| Formula | Space group | Case | Functional | Remark | Result |
|---|---|---|---|---|---|
| LaSbO4 | C2/c, No. 15 | - | r²SCAN | - | shear modulus 64.8 GPa; E 168 GPa; Poisson ratio 0.29; theoretical density 6.43 g cm⁻³; incompressibility K 132 GPa; universal elastic anisotropy index 0.45 |
| BaMg2Cu | Cmcm, No. 63 | - | r²SCAN | - | theoretical density 3.76 g cm⁻³; energy relative to competing phases 35 meV/atom; atomization energy per atom 2.41 eV atom⁻¹; Fermi-level density of states 0.59 per eV per atom |
| ZnInGaO4 | Cmcm, No. 63 | Mg_In | r2SCAN with HSE06 band edges | further charges may be stable | acceptor ionization energy (0/-1) 1.09 eV; (0/-1) acceptor level below the conduction band 1.65 eV |
| BaZnAl3 | I4mm | - | PBEsol | - | average DOS within approximately ±0.2 eV of the Fermi level 0.340 states/eV per atom; modulus of rigidity (Hill average) 41.24 GPa; Young's modulus E in the Hill approximation 99.74 GPa; elastic stiffness coefficient c11 104.3 GPa; elastic stiffness coefficient c12 20.53 GPa; elastic stiffness coefficient c13 43.76 GPa |
| Bi2MgRhO6 | P21/c, No. 14 | - | r²SCAN | - | avg. Bader vol. (Bi) 16.7 Å3; avg. Bader vol. (Mg) 4.6 Å3; avg. Bader vol. (Rh) 10.8 Å3; avg. Bader vol. (O) 12.2 Å3 |
| Sr2PdTiO6 | P21/c, No. 14 | - | r²SCAN | - | hole eff. mass (b direction) 3.4 m_0; hole eff. mass (4° from a) 3.4 m_0; hole effective mass mh* at 4° from the (001) normal 4.6 m_0 |
| SrTiO3 | R-3c | holes | r2SCAN + SOC | - | peak τ-scaled power factor σS²/τ at room temperature 38 ×10¹⁰ W/(m K² s); peak τ-scaled power factor σS²/τ at 600 K 71 ×10¹⁰ W/(m K² s); peak τ-scaled power factor σS²/τ at 900 K 92 ×10¹⁰ W/(m K² s) |
| ordered Sc0.75Al0.25N | I4/mmm, No. 139 | at 10 GPa | r²SCAN | - | atomic volume 10.3 Å^3/atom |
| Bi4Cu4S9 | Pnma, No. 62 | Cl_S, site 4c at 0.03 0.25 0.88, in the growth that favours it most | r2SCAN with HSE06 band edges | - | defect formation energy of the +1 charge state for EF at the valence band edge -0.39 eV; defect formation energy of the -1 charge state for EF at the valence band edge 2.40 eV |
| LaCaSi4 | I-4m2, No. 119 | on the lattice of SrCaSi4 | PBEsol | - | phonon-induced electrical resistivity parallel to the basal plane at room temperature 27.27 μΩ-cm; phonon-induced electrical resistivity in the c direction at room temperature 54.68 μΩ-cm; electron-phonon coupling constant λ 0.507; electron mean free path (EMFP) at room temperature 5.965 nm |
| tetragonal MgF2(101)/monoclinic ZrO2(110) stack | - | - | r2SCAN+rVV10 with HSE06 band edges | - | band offset VBM(MgF2) − VBM(ZrO2) -2.94 eV; band offset CBM(MgF2) − CBM(ZrO2) 1.49 eV |
| GeSi2As3 | C2/m, No. 12 | at 300 K | r2SCAN+rVV10 | - | median group velocity vg of the heat carriers in the most thermally resistive direction 0.84 km/s; median heat-carrier lifetime in the least thermally conductive direction 77 ps |